DFT results

| crystal | space group | theory | result |
|---|---|---|---|
| Na₂ZnSi₃O₈ | P2₁ | r2SCAN | stiffness coefficient c44 25.8 GPa; stiffness coefficient c55 33.5 GPa; stiffness coefficient c66 51.5 GPa; stiffness coefficient c15 -8.0 GPa; stiffness coefficient c25 -3.0 GPa; stiffness coefficient c35 -5.4 GPa |
| Ni₉Sn₂Ge | P4/mmm | r2SCAN | stiffness coefficient c11 279 GPa; stiffness coefficient c12 153 GPa; stiffness coefficient c13 152 GPa; stiffness coefficient c33 280 GPa; stiffness coefficient c44 111 GPa; stiffness coefficient c66 110 GPa |
| CaRhO₃ | P2₁/m | r2SCAN | stiffness coefficient c11 239 GPa; stiffness coefficient c12 80.2 GPa; stiffness coefficient c13 102 GPa; stiffness coefficient c22 378 GPa; stiffness coefficient c23 106 GPa; stiffness coefficient c33 255 GPa |
| Sr₂ZnBi₂ | Cmc2₁ | r2SCAN+rVV10 | stiffness coefficient c11 78.1 GPa; stiffness coefficient c12 27.4 GPa; stiffness coefficient c13 24.9 GPa; stiffness coefficient c22 59.7 GPa; stiffness coefficient c23 23.9 GPa; stiffness coefficient c33 33.4 GPa |
| Sc2Pd3 | Cmcm | r2SCAN | stiffness coefficient c11 178 GPa; stiffness coefficient c12 117 GPa; stiffness coefficient c13 82.4 GPa; stiffness coefficient c22 181 GPa; stiffness coefficient c23 95.4 GPa; stiffness coefficient c33 187 GPa |
| rhombohedral tin telluride | - | r2SCAN+rVV10 | stiffness coefficient c11 81.9 GPa; stiffness coefficient c12 16.4 GPa; stiffness coefficient c13 26.7 GPa; stiffness coefficient c33 42.1 GPa; stiffness coefficient c44 34.5 GPa; stiffness coefficient c14 -19.0 GPa |
| HfTiNi₄Al₂ | P6̄m2 | r2SCAN | stiffness coefficient c11 289 GPa; stiffness coefficient c12 116 GPa; stiffness coefficient c13 110 GPa; stiffness coefficient c33 279 GPa; stiffness coefficient c44 52.2 GPa |
| Ga₂Se₂S | Cc | r2SCAN | stiffness coefficient c44 26.4 GPa; stiffness coefficient c55 22.2 GPa; stiffness coefficient c66 22.7 GPa; stiffness coefficient c15 -3.1 GPa; stiffness coefficient c25 -0.5 GPa; stiffness coefficient c35 -5.2 GPa |
| vanadium ditelluride (VTe₂) | R3m | r2SCAN+rVV10 | stiffness coefficient c11 91.2 GPa; stiffness coefficient c12 30.5 GPa; stiffness coefficient c13 21.1 GPa; stiffness coefficient c33 27.3 GPa; stiffness coefficient c44 12.9 GPa; stiffness coefficient c14 2.7 GPa |
| Cu5Au5Al2 | C2/m | r2SCAN | stiffness coefficient c46 1.7 GPa |
| Y₄Al₃Sn | Pmm2 | r2SCAN | stiffness coefficient c11 119 GPa; stiffness coefficient c12 52.3 GPa; stiffness coefficient c13 30.6 GPa; stiffness coefficient c22 95.9 GPa; stiffness coefficient c23 41.3 GPa; stiffness coefficient c33 144 GPa |
| Zr₃AsTe₃ | P2₁/m | r2SCAN+rVV10 | stiffness coefficient c44 31.6 GPa; stiffness coefficient c55 28.7 GPa; stiffness coefficient c66 54.6 GPa; stiffness coefficient c15 -0.6 GPa; stiffness coefficient c25 -2.5 GPa; stiffness coefficient c35 -2.2 GPa |
| La₆GeBi₂Te₃ | C2/m | r2SCAN+rVV10 | stiffness coefficient c46 -9.5 GPa |
| Sc3CoSi3 | C2/m | r2SCAN | stiffness coefficient c46 1.0 GPa |
| Mg₈Ni₂Pd | C2/m | r2SCAN | stiffness coefficient c46 10.4 GPa |
| Cu₂C₅NH₄SCl | Pc | r2SCAN | stiffness coefficient c46 -4.8 GPa |